Computed values

At the HSE06 + spin-orbit coupling level, BaSn₂O₃ in C2/c shows an undoped Seebeck coefficient along the best-conducting direction at 900 K of 698 μV K⁻¹ and a Seebeck coeff. (intrinsic, 2nd most conductive direction, 900 K) of -728 μV K⁻¹.

According to r²SCAN, Cd₂(BO₃)F in Pnma has a distance between the nearest boron and oxygen atoms of 1.38 Å, a distance between the nearest cadmium and oxygen atoms of 2.23 Å and a distance between the nearest cadmium and fluorine atoms of 2.27 Å.

At the r2SCAN+U level, PaV₃O₆ in R3 shows a heat of formation of -2.85 eV atom⁻¹.

According to r2SCAN+U+rVV10, K₂InVCl₆ in P1̄ has a convex hull distance ΔE_hull of 113 meV/atom and a calculated density of 2.74 g/cm3.

According to r²SCAN, ScTiAu₄Ga₂ in P4/mmm has a bare Drude plasma energy of 4.83 eV, an unscreened plasma energy (minimum over polarisation directions) of 4.71 eV, a lowest plasmon energy of 12.66 eV, a plasmonic quality factor −ε1/ε2 at 633 nm of 0.39, a total solar absorptance of an opaque surface of 38 % and a visible light transmittance of a 10 nm film of 26 %.

According to r²SCAN, TlHgICl₂ in P2₁/m has a r2SCAN band gap without spin-orbit coupling of 2.78 eV.

At the r²SCAN level, Ta6MoMn5 in Cmmm shows an average Bader volume of Ta of 14.7 Å³, an average Bader volume of Mo of 16.9 Å³ and an average Bader volume of Mn of 13.9 Å³.

According to GGA-PBEsol, Mg2Y2AgAu3 in I4mm has a lowest ω_opt(Γ) (< 0 if imaginary) of 45.34 cm⁻¹.

According to r²SCAN, La₅Ir₂In in I4/mcm has a net spin magnetic moment including spin–orbit interaction of 0.61 μB per formula unit.

At the r²SCAN level, Fe₅Co₄Si in R3̄m shows a heat of formation of -0.26 eV atom⁻¹.

According to HSE, CaPtSn in P-62m has a computed band-gap energy of 0.00 eV.

According to r²SCAN, ordered Mg₀.₂₅Hg₀.₅Zn₀.₂₅Te in R3m has an electron effective mass m* of 0.05 mₑ.

According to r2SCAN with HSE06 band edges, a native nitrogen interstitial in α-Ge₃N₄ (μi fixed by the host's decomposition phases) (remark: further charges may be stable) has a formation energy in the +1 charge state with the Fermi level at the valence band maximum of 2.27 eV, a formation energy in the 0 charge state with the Fermi level at the valence band maximum of 4.91 eV, a formation energy in the -1 charge state with the Fermi level at the valence band maximum of 7.25 eV and a formation energy in the -2 charge state with the Fermi level at the valence band maximum of 10.43 eV.

At the r2SCAN with HSE06 band edges level, an oxygen vacancy defect in perovskite LaScO₃ (Wyckoff position 4c at (0.47, 0.25, 0.6)) (remark: further charges may be stable) shows an unpaired electron count at charge +2 of 0.00, an unpaired electron count at charge +1 of 1 and an unpaired electron count at charge 0 of 0.00.

According to r2SCAN+D3(BJ), IrSF in P3m1 (external pressure of 2 GPa) has a computed band-gap energy of 1.35 eV.

According to PET-OMat-S (machine-learned potential), Sr3CaMg6Ga2 in R3m has a G_Hill of 12.97 GPa, a Hill-averaged Young's modulus of 33.06 GPa, a highest Γ-point phonon frequency of the simulation cell of 290.9 cm⁻¹, a ΔH_mix relative to Ca₂Mg₃Ga (R3̄m) and Sr₂Mg₃Ga (R3̄m) of 1.547 meV/atom, a VRH Poisson's ratio of 0.274 and an aggregate compressional wave velocity VP of 3.809 km s⁻¹.